DFT results

Within r2SCAN meta-GGA, ZrTiMn3Si (P63mc, No. 186) is found to have a density of 6.25 g/cm³, a cohesive energy of 4.50 eV/atom and a states at Fermi level of 0.59 per eV per atom.

Within r2SCAN meta-GGA, ScRhAgIn (F-43m, No. 216) is found to have a states at the Fermi level per eV per atom of its element (Sc 3d) of 0.70, a states at the Fermi level per eV per atom of its element (Rh 4d) of 0.61, a states at the Fermi level per eV per atom of its element (Ag 4d) of 0.081, a states at the Fermi level per eV per atom of its element (In 5s) of 0.054 and a states at the Fermi level per eV per atom of its element (In 5p) of 0.54.

Sc3AuN (C2/c) was studied in r2SCAN meta-GGA, where its colour CIELAB (L*) equals 68, its colour CIELAB (a*) equals 0.00, its colour CIELAB (b*) equals 0.00 and its colour CIELAB (C*) equals 0.00.

single-layer SnS/MoSi2(110) was studied in r2SCAN+rVV10, where its unrelaxed work of separation equals 1.22 J/m², its spacing equals 2.73 Å, its work function of the contact equals 4.17 eV and its change of vacuum level on adding the sheet equals -0.438 eV.

Electrons in cubic PrAlO3 was studied in HSE06 hybrid DFT, where its highest power factor over relaxation time (300 K) equals 5.3 ×10¹⁰ W/(m K² s), its highest power factor over relaxation time (600 K) equals 15 ×10¹⁰ W/(m K² s) and its highest power factor over relaxation time (900 K) equals 27 ×10¹⁰ W/(m K² s).

A neutral As-on-P antisite defect in B2PAs (Cm, No. 8) (in-plane biaxial strain of +1.2%, (10-10) orientation (pseudocubic {211}), 36-atom simulation cell, elemental phases as reference) was studied in rev-vdW-DF2 (remark: doubtful: it includes the strain energy of another functional's geometry), where its defect formation energy equals 0.79 eV.

Within r2SCAN meta-GGA, Ag2Zn2F7 (Fd-3m, No. 227) is found to have a shear modulus of 24.7 GPa, a Young's modulus of 68.4 GPa, a Poisson ratio of 0.39, a density of 5.71 g/cm³, a hydrostatic bulk modulus of 100 GPa and a universal anisotropy index of 0.00.

Within HSE06 hybrid DFT, a (100)-oriented surface of Ag5Al4 (I4/mmm, No. 139) (slab thickness = 8.7 Å) (remark: doubtful: it includes the strain energy of another functional's geometry) is found to have a surface energy of 0.98 J/m².

Within r2SCAN meta-GGA, Ca2MgSbN (P4/mmm, No. 123) is found to have a colour CIELAB (L*) of 62, a colour CIELAB (a*) of 0.00, a colour CIELAB (b*) of -6 and a colour CIELAB (C*) of 6.

Within r2SCAN+U, Fr2NaCeI6 (Fm-3m) is found to have a mean electron mass of 44.00 electron masses.

Zr in place of Co at the interface of CoSi2(001) on Si(001), sevenfold (1.69×10¹⁴ per cm²) was studied in HSE06 hybrid DFT (remark: another sort of site lies lower; a lone dopant may differ; an idealized interface; the same calculation in r2SCAN failed its lab check), where its electron barrier equals 0.35 eV and its hole barrier equals 0.80 eV.

Within r2SCAN meta-GGA, Y5Ir4Ge10 (P4/mbm, No. 127) is found to have a rise of the highest Raman-active line for 1% of linear compression of 18.7 cm⁻¹.

Within r2SCAN+D4, Te2Se (P63mc, No. 186) is found to have a barrier to sliding of 1.53 meV/Å² and a barrier to sliding, at the harder gap if there are two of 1.53 meV/Å².

Ga at the As position in Hf4IrAs (P4/mcc, No. 124) (substitution level 1/4) was studied in r2SCAN+SOC (remark: doubtful: it includes the strain energy of another functional's geometry), where its substitution energy equals 0.90 eV.

The C vacancy in ZnC6H2O4N2·2H2O (P-1, No. 2) (chemical potentials from equilibrium with the compound's decomposition products, position 2i, (x, y, z) = (0.09, 0.88, 0.38)) was studied in r2SCAN+rVV10 with HSE06 band edges, where its formation energy with Fermi level at valence band top (charge +1) equals -0.15 eV and its formation energy with Fermi level at valence band top (charge 0) equals 0.12 eV.

RbTlRe2O8 (P-3m1, No. 164) was studied in r2SCAN+rVV10, where its volume equals 22.7 Å³ per atom.

single-layer Bi2Se3/Cu3Au(111) was studied in r2SCAN+rVV10 with HSE06 band edges (remark: this method failed a lab check: a barrier's change between two contacts, against spectra), where its hole barrier equals 1.776 eV.

Within PBEsol+DMFT at 600 K with a fixed double counting, paramagnetic, Ti3Mn4Al (P4/mmm) (double counting: fixed, bands: pbesol, kelvin: 600) is found to have a paramagnet's gap by DMFT of 0.0 eV, a mass enhancement by DMFT of 2.29, an electronic heat capacity coefficient γ by DMFT, per formula unit of 73.5 mJ/(mol K²), a paramagnet's largest lasting local moment along one axis by DMFT of 1.24 μB and a largest instantaneous local moment along one axis by DMFT of 2.31 μB.

NiMnS2 (P-6m2) was studied in r2SCAN+rVV10, where its net moment equals 0.00 μB per atom.

Within HISS, a (100)-oriented surface of LuCo2Ge2 (I4/mmm, No. 139) (slab thickness = 5.8 Å) is found to have a work function of 4.17 eV.

MgIr2Ge (Cmcm, No. 63) was studied in r2SCAN meta-GGA, where its interband ε2 (3 eV) equals 11 and its interband ε2 (5 eV) equals 9.8.

Within r2SCAN with HSE06 band edges, the Mg vacancy in ordered Mg0.125Zn0.875Se (F-43m, No. 216) (remark: further charges may be stable) is found to have a zero phonon line (electron capture at charge -1) of 1.40 eV, a relaxation energy (electron capture at charge -1) of 0.43 eV, a mean phonon energy (electron capture at charge -1) of 19 meV, a lower bound on the Huang Rhys factor (electron capture at charge -1) of 22.6, a classical barrier to nonradiative capture (electron capture at charge -1) of 0.54 eV and an emission peak if radiative (electron capture at charge -1) of 0.97 eV.

The 121Sb Mössbauer spectrum of Hf4Ni2SbAs (Pm, No. 6) was studied in r2SCAN meta-GGA, where its isomer shift against InSb (Sb) equals 2.45 mm/s, its quadrupole coupling (Sb) equals -0.94 mm/s, its field gradient Vzz (Sb) equals 2.14 ×10²¹ V/m² and its field gradient's asymmetry (Sb) equals 0.07.

Within MACE-MPA-0 (machine-learned potential), BaSc2Te4O12 (P-1) is found to have a shear modulus (Hill average) of 16.20 GPa, a Young's modulus (Hill average) of 42.12 GPa, a Poisson's ratio (Hill average) of 0.300, a longitudinal speed of sound in a polycrystal of 3.523 km/s, a transverse speed of sound in a polycrystal of 1.884 km/s and an elastic Debye temperature of 240.0 K.